Rb3ScF6 (Fm-3m) by HSE06 → calculated band gap 8.4 eV
Cd2SiO4 (Pnma) by r²SCAN → calculated band gap 2.3 eV
AgNi7Ta16O48 (P-1) by r²SCAN+U → calculated band gap 0.8 eV
CsCdAsO4 (R-3) by HSE06 → calculated band gap 4.1 eV
CsRbPbF6 (P312) by HSE06 → calculated band gap 5.8 eV
RbHfTiN3 (Cmcm) by HSE06 → calculated band gap 2.0 eV
LaSiF (Cmcm) by HSE06 → calculated band gap 0.0 eV
Sc4Nb2N3S3 (C2/c) by HSE06 → calculated band gap 0.0 eV
Y3RhPt2Zn2Sn (Amm2) by r²SCAN → calculated band gap 0.0 eV
Sc3Pt2Sn3 (P-62m) by HISS → calculated band gap 0.0 eV
SrY2S4 (Fd-3m) by HSE06 → calculated band gap 3.5 eV [observed: SrY2S4 (orthorhombic, Pnma): band gap 3.1 eV]
Pt6Bi2P (C2/m) by r²SCAN → calculated band gap 0.0 eV